| formula | symmetry | functional | result |
|---|---|---|---|
| Al$_2$In$_2$P$_3$As | Amm2 | PET-OMat-S (machine-learned potential) | conventional cell volume 385.7 Å³; number of formula units Z 2; volume per atom 24.11 Å³ |
| GdTaO4 | P2/c | r2SCAN+rVV10 | conventional cell volume (Z = 2) 150.0 Å³ |
| CdTe | Pmmn | PET-OMat-S (machine-learned potential) | conventional cell volume (12 atoms) 477.6 Å³ |
| Li$_3$Ag$_2$Au$_4$ | C2/m | DFT-PBEsol | conventional cell volume 284.5 Å³; number of formula units Z 2 |
| chalcopyrite ZnSiAs2 | I-42d | DFT (LDA) | conventional cell volume 333.9 Å³; number of atoms in the cell 16 |
| Co$_3$H | P$\bar{3}$m1 | DFT-r2SCAN | conventional cell volume (Z = 1) 35.00 Å³ |
| MoVTiC$_2$ | R3m | PET-OMAD-S (machine-learned potential) | conventional cell volume (hexagonal axes) 163.4 Å³; number of atoms in the cell 15 |
| TiV2NbO8 | Cmm2 | DFT-PBEsol | conventional cell volume 250.5 Å³; number of formula units Z 2 |
| Be4CdTe5 | I-4m2 | DFT-PBEsol | conventional cell volume 485.1 Å³; number of formula units Z 2 |
| VWNbSi$_6$ | Fmm2 | rev-vdW-DF2 | conventional cell volume 499.0 Å³; number of atoms in the cell 36 |
| La2ThPO4 | P2/m | DFT-r2SCAN | conventional cell volume (Z = 2) 295.7 Å³ |
| Ni$_6$CoPd | R$\bar{3}$m | SevenNet-l3i5 (machine-learned potential) | conventional cell volume (hexagonal axes, Z = 3) 276.0 Å³; volume per atom 11.50 Å³ |
| W$_2$S$_3$Se | P3m1 | PBE+D3(BJ) | conventional cell volume (12 atoms) 215.8 Å³; volume per atom 17.99 Å³ |
| filled skutterudite Fe$_4$LaSb$_{12}$ | - | DFT-r2SCAN | conventional cell volume 771.8 Å³; number of atoms in the cell 34 |
| beryllium bicarbonate | C2/c | DFT-r2SCAN | conventional cell volume (Z = 4) 443.1 Å³ |
| Cu$_5$Rh$_5$La$_2$ | Pmmm | DFT-r2SCAN | conventional cell volume (12 atoms) 195.1 Å³ |
| Ni$_3$CoSi$_8$ | Cmmm | DFT-PBEsol | conventional cell volume (Z = 2) 306.8 Å³ |
| Al3P2Sb | Imm2 | DFT (LDA) | conventional cell volume (12 atoms) 269.6 Å³ |
| Ti4RuAl5 | P4/mmm | PET-OMat-S (machine-learned potential) | conventional cell volume 158.6 Å³; number of formula units Z 1 |
| Ga$_2$TeS | P4/mmm | optB88-vdW | conventional cell volume (4 atoms) 90.47 Å³ |
| VNbAsP | Imm2 | SevenNet-0 (machine-learned potential) | conventional cell volume 129.9 Å³; number of formula units Z 2 |
| Ga$_2$InO$_3$N | C2/m | DFT-HSE06 | conventional cell volume 323.7 Å³; number of atoms in the cell 28; volume per atom 11.56 Å³ |
| Hf$_2$B | C2/m | DFT-r2SCAN | conventional cell volume 194.2 Å³; number of formula units Z 4 |
| NaLiCa2In2F12 | P3 | SevenNet-l3i5 (machine-learned potential) | conventional cell volume 212.6 Å³; number of formula units Z 1 |